Calculated properties

formula; space group; method; heat of formation [eV atom⁻¹]; measured
ordered Hg0.5Cd0.5Te; Cm, no. 8; r²SCAN+rVV10; -0.3; -
Fr2LiSbCl6; Fm-3m, no. 225; r²SCAN+rVV10; -1.8; -
Ta3Mo5; P4/mmm, no. 123; DFT-r2SCAN; -0.2; -
AgYTe2; R3m; r²SCAN+SOC; -0.9; -
Ac6IrO12; R-3; DFT-r2SCAN; -3.1; -
La3Ti2O4N3; I-4m2, no. 119; DFT-r2SCAN; -2.8; -
Ca6Au2P; P21/c, no. 14; DFT-r2SCAN; -0.7; -
Hf4CuSi4; C2/m; DFT-r2SCAN; -0.8; -
Sc2SbO; Pmmn, no. 59; DFT-r2SCAN; -2.2; -
WCl4; C2/m; HSE06, corrected for spin-orbit coupling; -0.9; formation enthalpy -443.1 kJ/mol (298 K)
NaTlNbCl6; P-31c; r²SCAN+rVV10; -1.6; -
K3Zn2PtO6; C2/m; DFT-r2SCAN; -1.3; -